Simulation summary

formula; symmetry; theory; remark; magnetization M [μB per atom]
γ-MnO2; C2/m; r2SCAN+U; -; 0.33
Fe4ScB4; P4_2/n; r2SCAN; -; 0.00
Ti3Pb4GeO12; I4mm; r2SCAN; -; 0.00
CdRb2GeTe4; I-42m; r2SCAN+rVV10; -; 0.00
Zn3Be3P4; Pm; r2SCAN; -; 0.00
ZnRh2NiBa4; P-6m2; r2SCAN+rVV10; -; 0.00
Fe5CuSe8; F-43m; PBEsol; doubtful; 0.20
Co4Mn3Si; I4/mmm; r2SCAN; -; 1.62